Formula; Space group; Case; Functional; Result
half-Heusler SnAuSc; F-43m; at 600 K; r2SCAN meta-GGA; "cubic forces at classical thermal displacements percent of harmonic 23; four phonon percent of heat carrying phonons scattering 9; tunnelling percent of conductivity 1"
orthorhombic InTi3N; Cmmm; -; MACE-MPA-0 (machine-learned potential); volume 15.6 Å³ per atom
monoclinic TiCrLi2Se4; P2/m; -; r2SCAN + SOC; spin magnetisation 0.31 T
cubic CsC10; Im-3; at 600 K; r2SCAN meta-GGA; "lattice thermal conductivity 0.96 W/(m K); isotopically pure lattice thermal conductivity 0.99 W/(m K); lattice thermal conductivity in 100 nm grains 0.89 W/(m K); lattice thermal diffusivity 0.41 mm²/s; isochoric heat capacity 2.33 MJ/(m³ K); heat capacity weighted anharmonic linewidth percent of frequency 1.2"
trigonal LaBa3Sb2O9; P-3m1; -; r2SCAN meta-GGA; "nearest neighbours (Sb–O) 1.99 Å; nearest neighbours (La–O) 2.34 Å; nearest neighbours (Ba–O) 2.95 Å"
monoclinic Hf2WSe3Te3; Cm; at 4 GPa; rev-vdW-DF2; density of states within about 0.2 eV of the Fermi level 0.471 states/eV per atom
tetragonal Mn2HfP2; I4/mmm; -; PET-OMat-S (machine-learned potential); bulk modulus 194 GPa
tetragonal NiFe2Mn; P4mm; -; MEAM (force field); volume 11.8 Å³ per atom